DFT results

1. W in Im-3m: PBEsol volume of the conventional unit cell (2 atoms) 31.39 Å³
2. VPtO4 in #109: r2SCAN volume of the conventional unit cell (24 atoms) 248.2 Å³
3. TiSe2 in R-3m: r2SCAN+D3(BJ) volume of the conventional unit cell (hexagonal axes) 202.2 Å³, number of formula units Z 3
4. PdTiGe in #189: r2SCAN+rVV10 volume of the conventional unit cell (Z = 3) 138.6 Å³
5. Cd3Zn5S8 in #8: PBEsol cell volume V 678.2 Å³, number of atoms in the cell 32
6. Zn9Al2Ga in P-1: HISS unit cell volume (12 atoms) 186.3 Å³, volume per atom 15.53 Å³
7. CdRhCo2C in P4/mmm: SevenNet-0 (machine-learned potential) cell volume V (5 atoms) 60.39 Å³
8. CoMn2Y in #62: r2SCAN volume of the conventional unit cell (16 atoms) 280.8 Å³
9. Sn4Se3S3 in #10: r2SCAN+rVV10 cell volume (10 atoms) 245.7 Å³
10. ZnO: PBE volume of the unit cell 49.64 Å³, number of atoms in the cell 4, volume per atom 12.41 Å³
11. WRh2O6 in #136: r2SCAN conventional cell volume 194.0 Å³, number of atoms in the cell 18
12. Ni3Ru3Mo2NbW3 in #2: r2SCAN conventional cell volume 167.8 Å³, number of atoms in the cell 12